DFT results

1. monoclinic AgPd6Ba2Ge (space group C2/m, monoclinic): r2SCAN permittivity at 633 nm (ε1) 2.8, permittivity at 633 nm (ε2) 19
2. orthorhombic SnCu3Ni4 (space group Pmma, orthorhombic): r2SCAN permittivity at 633 nm (ε1) -7.8, permittivity at 633 nm (ε2) 17
3. maslovite (PtBiTe): r2SCAN+rVV10 permittivity at 633 nm (ε1) 5.1, permittivity at 633 nm (ε2) 25
4. tetragonal Ni2SrAs2 (space group I4/mmm, tetragonal): r2SCAN permittivity at 633 nm (ε1) -1.7, permittivity at 633 nm (ε2) 8.3
5. orthorhombic Sc2SbS (space group Pnma, orthorhombic): r2SCAN permittivity at 633 nm (ε1) 5.9, permittivity at 633 nm (ε2) 8.2
6. tetragonal GaZn4Ca2Si3 (space group P-4m2, tetragonal): r2SCAN permittivity at 633 nm (ε1) 13, permittivity at 633 nm (ε2) 18
7. tetragonal GaPdHf4 (space group I422, tetragonal): r2SCAN permittivity at 633 nm (ε1) -8.5, permittivity at 633 nm (ε2) 17
8. monoclinic Au2PdCa8 (space group C2/m, monoclinic): r2SCAN permittivity at 633 nm (ε1) -9.5, permittivity at 633 nm (ε2) 7.5